HISS run on ordered MgSe0.125S0.125Te0.75 (space group Pm) finished: lowest optical phonon frequency at Γ (imaginary shown as negative) = 44.32 1/cm